Crystal & Symmetry & Theory & Result & experiment \\
\hline
monoclinic C5H6OS & P2_1/c, #14 & r2SCAN+rVV10 & energy above the hull (EAH) 238 meV per atom; energy of cohesion 4.61 eV/atom; density 1.45 g/cm3 & - \\
orthorhombic SrOHI & Pnma, #62 & r²SCAN & energy above the hull (EAH) 0.0 meV per atom; energy of cohesion 4.10 eV/atom; density 4.30 g/cm3; formation energy E_f calculated with spin–orbit coupling (SOC) -2.033 eV/atom & - \\
tetragonal Mg2Cs2SbAs & P4mm, #99 & r2SCAN+rVV10 & energy above the hull (EAH) 15 meV per atom; energy of cohesion 2.63 eV/atom; density 4.30 g/cm3; formation energy E_f calculated with spin–orbit coupling (SOC) -0.794 eV/atom & - \\
triclinic C16H18N4Na2O12V2 & P-1, #2 & r2SCAN+rVV10 & energy above the hull (EAH) 192 meV per atom; energy of cohesion 4.99 eV/atom; density 1.88 g/cm3 & - \\
monoclinic PaNa5S5 & C2/m, #12 & r²SCAN & energy above the hull (EAH) 11 meV per atom; energy of cohesion 3.98 eV/atom; density 3.10 g/cm3; formation energy E_f calculated with spin–orbit coupling (SOC) -1.578 eV/atom & - \\
KMoSbO6 & Ima2 & r²SCAN & energy above the hull (EAH) 0.0 meV per atom; energy of cohesion 4.85 eV/atom; density 4.19 g/cm3; formation energy E_f calculated with spin–orbit coupling (SOC) -1.952 eV/atom & - \\
triclinic Pu2BaF8 & P-1, #2 & r2SCAN+U & energy above the hull (EAH) 26 meV per atom; density 7.97 g/cm3 & - \\
monoclinic InTl3Na2Br6 & C2/m, #12 & r2SCAN+rVV10 & energy above the hull (EAH) 41 meV per atom; energy of cohesion 2.90 eV/atom; density 5.39 g/cm3; formation energy E_f calculated with spin–orbit coupling (SOC) -1.115 eV/atom & - \\
tetragonal Na3H2At & I4/mmm, #139 & r²SCAN & energy above the hull (EAH) 27 meV per atom; density 3.68 g/cm3; formation energy E_f calculated with spin–orbit coupling (SOC) -0.552 eV/atom & - \\
monoclinic PdCuAc2O6 & P2_1/c, #14 & r2SCAN+U & energy above the hull (EAH) 0.0 meV per atom; density 9.26 g/cm3; formation energy E_f calculated with spin–orbit coupling (SOC) -2.303 eV/atom & - \\
monoclinic HfK2Ge2O7 & C2/c, #15 & r²SCAN & energy above the hull (EAH) 0.0 meV per atom; energy of cohesion 5.42 eV/atom; density 4.96 g/cm3; formation energy E_f calculated with spin–orbit coupling (SOC) -2.445 eV/atom & - \\
rhombohedral SnCdLi2Br6 & R3, #146 & r2SCAN+rVV10 & energy above the hull (EAH) 40 meV per atom; energy of cohesion 2.91 eV/atom; density 4.47 g/cm3; formation energy E_f calculated with spin–orbit coupling (SOC) -1.213 eV/atom & - \\
rhombohedral HgK3Rb3Br8 & R-3m, #166 & r2SCAN+rVV10 & energy above the hull (EAH) 35 meV per atom; energy of cohesion 2.87 eV/atom; density 3.47 g/cm3; formation energy E_f calculated with spin–orbit coupling (SOC) -1.671 eV/atom & - \\
trigonal WO3N2H4 & P3_221, #154 & r2SCAN+U+rVV10 & energy above the hull (EAH) 101 meV per atom; density 5.00 g/cm3 & - \\
trigonal Cd2KCs3Br8 & P-3m1, #164 & r2SCAN+rVV10 & energy above the hull (EAH) 69 meV per atom; energy of cohesion 2.85 eV/atom; density 3.84 g/cm3 & - \\
monoclinic InLi3F6 & P2_1/c, #14 & r²SCAN & energy above the hull (EAH) 43 meV per atom; energy of cohesion 4.24 eV/atom; density 3.90 g/cm3 & - \\
triclinic C13H11FO4 & P-1, #2 & r2SCAN+rVV10 & energy above the hull (EAH) 239 meV per atom; energy of cohesion 5.11 eV/atom; density 1.53 g/cm3 & - \\
SrCoPaO5 & C2/c & r2SCAN+U & energy above the hull (EAH) 124 meV per atom; density 6.07 g/cm3; formation energy E_f calculated with spin–orbit coupling (SOC) -2.922 eV/atom & - \\
C6H7N2NaO6 & P-1 & r2SCAN+rVV10 & energy above the hull (EAH) 170 meV per atom; energy of cohesion 4.85 eV/atom; density 1.76 g/cm3 & - \\
orthorhombic URb2F6 & Immm, #71 & r2SCAN+U & energy above the hull (EAH) 0.0 meV per atom; density 5.09 g/cm3 & - \\
monoclinic Mn6SrO12 & C2/m, #12 & r2SCAN+U & energy above the hull (EAH) 0.0 meV per atom; density 4.89 g/cm3 & - \\
monoclinic KSbCl4 & C2/c, #15 & r2SCAN+rVV10 & energy above the hull (EAH) 25 meV per atom; energy of cohesion 2.99 eV/atom; density 2.85 g/cm3; formation energy E_f calculated with spin–orbit coupling (SOC) -1.493 eV/atom & - \\
BaCaAsI & R3m & r2SCAN+rVV10 & energy above the hull (EAH) 25 meV per atom; energy of cohesion 3.92 eV/atom; density 4.42 g/cm3; formation energy E_f calculated with spin–orbit coupling (SOC) -1.673 eV/atom & - \\
Sr2Mg2Bi3 & C2/m & r2SCAN+rVV10 & energy above the hull (EAH) 14 meV per atom; energy of cohesion 2.98 eV/atom; density 6.16 g/cm3; formation energy E_f calculated with spin–orbit coupling (SOC) -0.795 eV/atom & - \\
CrB2O4 & C2/c & r2SCAN+U & energy above the hull (EAH) 70 meV per atom; density 3.92 g/cm3 & - \\
Gd2TiO5 & Pnma & r²SCAN & energy above the hull (EAH) 46 meV per atom; energy of cohesion 6.99 eV/atom; density 6.85 g/cm3 & - \\
monoclinic CdHCl & P2_1/c, #14 & r²SCAN & energy above the hull (EAH) 38 meV per atom; energy of cohesion 2.22 eV/atom; density 3.94 g/cm3 & - \\
Ce2TiO5 & Pnma & r2SCAN+U & energy above the hull (EAH) 0.0 meV per atom; density 5.61 g/cm3 & - \\
monoclinic Hg2CuCs3F9 & C2/m, #12 & r2SCAN+U & energy above the hull (EAH) 13 meV per atom; density 6.46 g/cm3; formation energy E_f calculated with spin–orbit coupling (SOC) -2.259 eV/atom & - \\
cobaltaustinite (CaCoAsO5H) & - & r2SCAN+U & energy above the hull (EAH) 0.0 meV per atom; density 4.24 g/cm3 & density = 4.24 g/cm³ (cobaltaustinite, calculated from X-ray cell) \\
trigonal NpInNaBr6 & P-31c, #163 & r2SCAN+rVV10 & energy above the hull (EAH) 107 meV per atom; energy of cohesion 3.42 eV/atom; density 4.52 g/cm3; formation energy E_f calculated with spin–orbit coupling (SOC) -1.460 eV/atom & - \\
orthorhombic Cr2MgAg2O8 & Amm2, #38 & r²SCAN & energy above the hull (EAH) 91 meV per atom; energy of cohesion 4.45 eV/atom; density 4.37 g/cm3 & - \\